DFT results

Calculations on ordered Cd0.5Zn0.5O in Pna21 with r2SCAN + SOC (remark: The undoped crystal's own electrons and holes change the coefficient by 10 μV/K or more up to 10¹⁹ per cm³ at 600 K and up to 10²⁰ at 900 K, and the second set's often at heavier doping and lower temperature too. Those values, of which some even have their sign reversed, hang on the gap, and on giving electrons and holes the same relaxation time. r2SCAN usually makes a gap too narrow. HSE06 gives these bands a gap of 1.59 eV) yield an intrinsic conductivity normalised by the relaxation time τ at room temperature of 0.00024 ×10¹⁸ per Ω m s, an intrinsic conductivity normalised by the relaxation time τ at 600 K of 0.067 ×10¹⁸ per Ω m s and an intrinsic conductivity normalised by the relaxation time τ at 900 K of 0.52 ×10¹⁸ per Ω m s.